DFT results

With DFT-r2SCAN, we obtain for Ag1 Lu1 O1 Te1 (No. 129) a zz component of the O electric-field-gradient tensor in its principal axis system of -0.24 ×10²¹ V/m², a (Vxx − Vyy)/Vzz at the O site of 0.00, a size of the O NMR quadrupolar coupling CQ of 0.150 MHz, a highest NQR transition frequency for O of 0.045 MHz, a zz component of the Te electric-field-gradient tensor in its principal axis system of 28.8 ×10²¹ V/m² and a (Vxx − Vyy)/Vzz at the Te site of 0.00.
With DFT-r2SCAN, we obtain for Sr3In2Si2 (Immm) a zz component of the In electric-field-gradient tensor in its principal axis system of 3.82 ×10²¹ V/m², a (Vxx − Vyy)/Vzz at the In site of 0.25, a size of the In NMR quadrupolar coupling CQ of 71.2 MHz, a highest NQR transition frequency for In of 11.8 MHz, a zz component of the Si electric-field-gradient tensor in its principal axis system of -1.59 ×10²¹ V/m² and a (Vxx − Vyy)/Vzz at the Si site of 0.35.
Calculations on ZrWMn (Imma) with DFT-r2SCAN yield a zz component of the Mn electric-field-gradient tensor in its principal axis system of -2.34 ×10²¹ V/m², a (Vxx − Vyy)/Vzz at the Mn site of 0.58, a size of the Mn NMR quadrupolar coupling CQ of 18.7 MHz and a highest NQR transition frequency for Mn of 5.30 MHz.
With DFT-r2SCAN, we obtain for Ca2Ir4AlSi3 (P-4m2) a zz component of the Ca electric-field-gradient tensor in its principal axis system of 1.23 ×10²¹ V/m², a (Vxx − Vyy)/Vzz at the Ca site of 0.11, a size of the Ca NMR quadrupolar coupling CQ of 1.22 MHz, a highest NQR transition frequency for Ca of 0.260 MHz, a zz component of the Al electric-field-gradient tensor in its principal axis system of -0.66 ×10²¹ V/m² and a (Vxx − Vyy)/Vzz at the Al site of 0.00.
Calculations on Cu1 O6 Ta2 (No. 2) with r²SCAN+U yield a zz component of the Cu electric-field-gradient tensor in its principal axis system of -14.5 ×10²¹ V/m², a (Vxx − Vyy)/Vzz at the Cu site of 0.10, a size of the Cu NMR quadrupolar coupling CQ of 77.2 MHz, a highest NQR transition frequency for Cu of 38.6 MHz, a zz component of the Ta electric-field-gradient tensor in its principal axis system of -22.2 ×10²¹ V/m² and a (Vxx − Vyy)/Vzz at the Ta site of 0.79.
With r²SCAN+U, we obtain for Ba1 Fe1 O10 Si4 (No. 129) a zz component of the Ba electric-field-gradient tensor in its principal axis system of 1.51 ×10²¹ V/m², a (Vxx − Vyy)/Vzz at the Ba site of 0.00, a size of the Ba NMR quadrupolar coupling CQ of 8.64 MHz, a highest NQR transition frequency for Ba of 4.32 MHz, a zz component of the Fe electric-field-gradient tensor in its principal axis system of 1.58 ×10²¹ V/m² and a (Vxx − Vyy)/Vzz at the Fe site of 0.00.
Calculations on SnAsSe4 (C2/m) with r²SCAN+rVV10 yield a zz component of the Sn electric-field-gradient tensor in its principal axis system of 2.76 ×10²¹ V/m², a (Vxx − Vyy)/Vzz at the Sn site of 0.14, a zz component of the As electric-field-gradient tensor in its principal axis system of 1.44 ×10²¹ V/m², a (Vxx − Vyy)/Vzz at the As site of 0.17, a size of the As NMR quadrupolar coupling CQ of 10.8 MHz and a highest NQR transition frequency for As of 5.43 MHz.
Calculations on Ba2 O5 Y2 (No. 123) with DFT-r2SCAN yield a zz component of the Y electric-field-gradient tensor in its principal axis system of 17.3 ×10²¹ V/m² and a (Vxx − Vyy)/Vzz at the Y site of 0.00.